Zn2Ni3Ca in #191 by DFT (r2SCAN) => total spin moment 0.00 μB per formula unit
CrScB3 in #63 by DFT (r2SCAN) => magnetic moment 0.00 μB per formula unit